DFT results

r2SCAN predicts that NbAl₃ on top of Ge(110) has a γ_int of 1.34 J/m^2.

r2SCAN gives Ta5B6 on In2AsP(001) a γ_int of 1.27 J/m^2.

r2SCAN gives Mo₅Si₃ on top of Si(111) a γ_int of 1.43 J/m^2.

r2SCAN gives Ni₂B on top of GaAs(110) a γ_int of 1.28 J/m^2.

r2SCAN gives IrO₂ on top of Si(111) a γ_int of -5.72 J/m^2.

r2SCAN predicts that IrSi on top of N-terminated diamond(110) has a γ_int of 6.83 J/m^2.

r2SCAN predicts that LaB₆ on top of InAlAs₂(110) has a γ_int of 1.17 J/m^2.

r2SCAN gives ScIr on Si(110) a γ_int of 0.52 J/m^2.

r2SCAN predicts that BaSi on Si(111), with segregated Sr has a γ_int of 0.16 J/m^2.

r2SCAN predicts that TiB on top of β-Ga₂O₃(001) has a γ_int of -1.72 J/m^2.

r2SCAN predicts that MoSi₂ on top of BAs(110) has a γ_int of 2.01 J/m^2.

r2SCAN gives PdGe on top of InAlP₂(110) a γ_int of 0.872 J/m^2.

r2SCAN predicts that Pt on top of CdSe(0001̄) has a γ_int of 0.778 J/m^2.

r2SCAN gives Hf on top of GaP(110) a γ_int of -0.936 J/m^2.

r2SCAN predicts that PdAs₂ on top of AlGaN₂(0001) has a γ_int of 1.84 J/m^2.

r2SCAN predicts that InBi on top of AlGaN₂(0001) has a γ_int of 1.28 J/m^2.